When Ba4Sb2O [Cmcm] is calculated with r²SCAN, the averaged effective mass of the heavier carrier type (electron or hole) is 0.40 m_e.
We ran r²SCAN on LiAsTe2 [Fd-3m] and found that its averaged effective mass of the heavier carrier type (electron or hole) is 0.37 m_e.
When Hg2O [C2/c] is calculated with r²SCAN, the averaged effective mass of the heavier carrier type (electron or hole) is 0.54 m_e.
We ran r²SCAN on BaZn2P2 [P-3m1] and found that its averaged effective mass of the heavier carrier type (electron or hole) is 0.45 m_e.
When Na3Ag3P2 [R-3m] is calculated with r²SCAN+rVV10, the averaged effective mass of the heavier carrier type (electron or hole) is 0.54 m_e and the contrast in directionality between electrons and holes is 2.8.
We ran r²SCAN+rVV10 on Sr3PbSe4 [Pm-3m] and found that its averaged effective mass of the heavier carrier type (electron or hole) is 0.20 m_e.
We ran r²SCAN+rVV10 on NaCaIBr2 [C2/m] and found that its averaged effective mass of the heavier carrier type (electron or hole) is 15.91 m_e and its electron–hole mass asymmetry (larger mean mass divided by smaller) is 19.94.
We ran r²SCAN+rVV10 on Rb2NaScCl6 [Fm-3m] and found that its averaged effective mass of the heavier carrier type (electron or hole) is 3.90 m_e and its electron–hole mass asymmetry (larger mean mass divided by smaller) is 1.83.